DFT results

Calculations on Sr2Pd2Sn (#15) with DFT-r2SCAN yield an average volume per atom of 25.6 Å³ per atom. Calculations on FrCoVF6 (#12) with r2SCAN+U yield an average volume per atom of 16.1 Å³ per atom. Calculations on HoCoGa5 (P4/mmm) with DFT-r2SCAN yield a volume-normalised absorption cross-section of a small spherical particle in water over 400–700 nm of 9.2 μm²/μm³ and a volume-normalised absorption cross-section of a small spherical particle in water over 700–1350 nm of 5.2 μm²/μm³. Calculations on NaPaSe2 (#166) with r2SCAN+rVV10 yield a wavelength of the reflectance dip of 530 nm and a reflectivity at the bottom of the spectral dip of 12 %. With r2SCAN with HSE06 band edges, we obtain for Ta2Co deposited on β-Ga2O3(001) (remark: this method failed its lab check) a Schottky barrier height for electrons of -0.02 eV and a Schottky barrier height for holes of 4.20 eV. With r2SCAN with HSE06's shift, we obtain for amorphous HfO2–Al2O3–Ta2O5 (67.5 mol% HfO2, 21.9 mol% Al2O3, 10.6 mol% Ta2O5) (remark: a learned potential made the glass) a calculated Tauc gap of 5.088 eV and a n at 633 nm of 1.981. With DFT-r2SCAN, we obtain for PdPt3In (#62) a Pd 4d projected DOS at the Fermi level (states/eV per Pd atom) of 0.94, a Pt 5d projected DOS at the Fermi level (states/eV per Pt atom) of 0.92, an In 5s projected DOS at the Fermi level (states/eV per In atom) of 0.15 and an In 5p projected DOS at the Fermi level (states/eV per In atom) of 0.14. Calculations on LaIrO5 (#2) with DFT-r2SCAN yield an electric field gradient V_zz at La of 5.72 ×10²¹ V/m², a η_Q(La) of 0.03, a magnitude of C_Q(La) of 28.5 MHz and a highest La NQR frequency of 6.10 MHz.